Within LDA, CdPd2Ag in Fm-3m, no. 225 is found to have a volume of the unit cell (16 atoms) of 247.4 Å³.